Computed values

With HSE06+D3(BJ), we obtain for Zr<sub>3</sub>S<sub>3</sub>SeTe<sub>2</sub> (space group P31m) a calculated smallest direct gap of 1.214 eV.
Calculations on Cs2ZnBr4 (space group Pnma) with r²SCAN+rVV10 yield a rms displacement along one axis at 0 K (Cs) of 0.056 Å, a rms displacement along one axis at 0 K (Zn) of 0.052 Å and a rms displacement along one axis at 0 K (Br) of 0.061 Å.
With HSE06, we obtain for yttrium tungsten oxide (Y<sub>6</sub>WO<sub>12</sub>) (space group R-3) a formation energy of -3.46 eV/atom. Experimentally, it has a formation enthalpy of -6694 kJ/mol, or -3.6515 eV/atom.
Calculations on mercury nickel plutonium oxide (HgNiPuO<sub>6</sub>) (space group C2/c) with r²SCAN+U shifted to the HSE06 gap yield a calculated onset above band gap of 0.07 eV, an onset of direct absorption at 10 per μm of 2.47 eV, a direct absorption at 589 nm of 0.00 per μm and an efficiency of an ideal solar cell 0.5 μm thick by direct absorption of 14.8 %.
Calculations on Nb<sub>3</sub>Ru<sub>3</sub>Pd<sub>2</sub> intermetallic (space group Pmmm) with r²SCAN yield an electrons per atom (filled shells, Nb 4d) of 4.1, a band centre from the Fermi level (filled shells, Nb 4d) of -2.73 eV, an electrons per atom (filled shells, Ru 4d) of 7.3, a band centre from the Fermi level (filled shells, Ru 4d) of -2.69 eV, an electrons per atom (filled shells, Pd 4d) of 9.1 and a band centre from the Fermi level (filled shells, Pd 4d) of -4.02 eV.
With HSE06, we obtain for lutetium indium oxide (LuInO<sub>3</sub>) (space group P6<sub>3</sub>cm) an electronic permittivity of 3.86, a refractive index of 1.97, a birefringence of 0.037, a reflectance below the gap of 0.106 and an electronic polarisability of 7.89 Å³ per formula unit.
Calculations on titanium oxide (Ti<sub>2</sub>O<sub>3</sub>) (space group C2/c) with spin-polarised G0W0 from HSE06 (with PBEsol+U's spin-orbit coupling added) yield a splitting of the conduction edge between the spins by G0W0 from HSE06 with spin-orbit coupling of 0.00 eV, a band gap by G0W0 from HSE06 with spin-orbit coupling of 1.94 eV and a margin from the conduction edge up to the lowest empty d level by G0W0 from HSE06 with spin-orbit coupling of 0.00 eV.
Calculations on MnRhPtAl intermetallic (space group I-4m2) with r²SCAN yield a calculated band gap with spin-orbit coupling of 0.00 eV.
Calculations on a slab model of the (001) surface of potassium mercury selenide (KHgSe) (thickness ≈ 7 Å, indices referred to the ordered cell, Rb substituted for the outermost K) with optB88-vdW yield an electron affinity of 1.71 eV.
With PBEsol, we obtain for CsH<sub>3</sub>Cd<sub>2</sub>S<sub>2</sub>O<sub>10</sub> (space group C2/m) (cell parameters taken from CsH<sub>3</sub>Cu<sub>2</sub>S<sub>2</sub>O<sub>10</sub>) a mean distance to the nearest neighbour of 1.503 Å and a mean distance from the Cd site to its 4 nearest neighbours of 2.192 Å.
Calculations on Fe<sub>3</sub>Sr<sub>2</sub>O<sub>3</sub>Se<sub>2</sub> (space group Pbam) with HSE06 yield a calculated least direct gap of 3.22 eV.
Calculations on VFe2Pd9 (space group P4/mmm) with r²SCAN+SOC yield a spin magnetisation of 0.71 T.
Calculations on calcium platinum oxide (Ca<sub>2</sub>PtO<sub>4</sub>) (space group Pbam) with r²SCAN yield a mean on site force constant (Ca) of 156 N/m, a mean on site force constant (Pt) of 598 N/m and a mean on site force constant (O) of 196 N/m.
With r²SCAN, we obtain for strontium lanthanum copper oxide (Sr<sub>3</sub>LaCu<sub>4</sub>O<sub>8</sub>) (space group Pmc2<sub>1</sub>) an elastic constant (C11) of 233 GPa, an elastic constant (C12) of 78.5 GPa, an elastic constant (C13) of 73.9 GPa, an elastic constant (C22) of 158 GPa, an elastic constant (C23) of 88.1 GPa and an elastic constant (C33) of 162 GPa.
Calculations on VMo2CrO6 (space group R3) with rMS-RPBEl yield a formation energy of -1.58 eV/atom.
With HSE06, we obtain for copper indium gallium oxide (Cu<sub>2</sub>InGaO<sub>4</sub>) (space group P-3m1) a formation energy of -1.27 eV/atom.
Calculations on barium calcium bromide (BaCa<sub>2</sub>Br<sub>6</sub>) (space group P-31m) (uniaxially strained by +1.2% along [0001]) with PBEsol yield an energy relative to the unstrained cell of 0.185 meV/atom and a uniaxial stress, positive in tension of 0.139 GPa.
With r²SCAN+rVV10, we obtain for Sb<sub>8</sub>Se<sub>3</sub> (space group R-3m) a calculated band gap of 0.00 eV.
With PET-OMat-S (machine-learned potential), we obtain for SbTe (space group I4/mmm) a formation energy of 0.02 eV/atom.
Calculations on potassium bromide (KBr<sub>2</sub>) (space group C2/m) with PET-OMat-S (machine-learned potential) yield a volume of 43.1 Å³/atom.
With HSE06, we obtain for As on Si's site next to Sn on Si's site in diamond cubic Si (space group Fd-3m) a binding energy (positive if they attract) (Fermi level at the valence band's top) of 0.14 eV, a binding energy (positive if they attract) (Fermi level at mid-gap) of 0.14 eV, a binding energy (positive if they attract) (Fermi level at the conduction band's bottom) of 0.14 eV and a binding energy (positive if they attract) (between neutral defects) of 0.14 eV.
Calculations on MnSeS (space group R3m) with r²SCAN+rVV10 yield a net magnetic moment of 0.00 μB/atom.
Calculations on cesium lithium scandium iodide (Cs<sub>2</sub>LiScI<sub>6</sub>) (space group P-3m1) with r²SCAN+rVV10 yield a field gradient Vzz (Cs) of 2.04 ×10²¹ V/m², a field gradient's asymmetry (Cs) of 0.00, a quadrupole coupling size (Cs) of 0.169 MHz, a highest NQR line (Cs) of 0.036 MHz, a field gradient Vzz (Li) of 0.015 ×10²¹ V/m² and a field gradient's asymmetry (Li) of 0.00.
Calculations on BeCd2ZnS4 (space group R3m) (+1.2% uniaxial strain along [11-20]) with HSE06 yield a calculated band gap of 2.59 eV.
With r²SCAN, we obtain for RbMoO<sub>6</sub>I (space group Pna2<sub>1</sub>) a calculated least direct gap of 2.83 eV and a calculated band gap with spin-orbit coupling of 2.83 eV. As measured, RbMoO6I (Pna21) has a band gap of 3.1 eV (approximate).
With HSE06+SOC, we obtain for holes in barium zinc oxide (BaZn<sub>2</sub>O<sub>3</sub>) (space group Immm) a highest power factor over relaxation time (300 K) of 17 ×10¹⁰ W/(m K² s), a highest power factor over relaxation time (600 K) of 34 ×10¹⁰ W/(m K² s) and a highest power factor over relaxation time (900 K) of 55 ×10¹⁰ W/(m K² s).
With r²SCAN, we obtain for lanthanum tin germanide (LaSnGe) (space group Cmcm) a states at Fermi level with spin-orbit coupling of 0.62 per eV per atom.
Calculations on CrCuGeS<sub>4</sub> (space group Imma) with r²SCAN yield a formation energy of -0.65 eV/atom.
Calculations on lithium niobium oxide (LiNb<sub>3</sub>O<sub>8</sub>) (space group P2<sub>1</sub>/c) with HSE06 yield an electronic permittivity of 4.73, a lowest optical vibration at Γ of 62 cm⁻¹ and a highest vibration at Γ, with the longitudinal shift of 936 cm⁻¹.
With r²SCAN, we obtain for YSc<sub>2</sub>Ni intermetallic (space group Immm) a resistivity times mean free path along worst axis of 14.6 ×10⁻¹⁶ Ω m².
Calculations on amorphous H42C23N18Si17 at 2.080 g/cm³ with r²SCAN+rVV10 (remark: a learned potential made the glass; this method failed its lab check; its conductivities tend to be low) yield a Allen-Feldman thermal conductivity at 300 K of 0.852 W/(m K) and a thermal diffusivity at 300 K of 0.426 mm²/s.
Calculations on P41212 TeO2(100) on P21/c La2SiO5(10-1) with r²SCAN+rVV10 yield a work of separation of 0.76 J/m², a shortest distance across of 2.14 Å and an interface dipole of -0.18 eV.